r²SCAN+rVV10 gives AuMgAgSiTe4 in I-4, no. 82 a modulus of rigidity of 15 GPa and an E of 41 GPa.